DFT results

We ran DFT-HSE06 on VBaF6 (R-3, no. 148) and found that its ΔE_f is -3.56 eV per atom.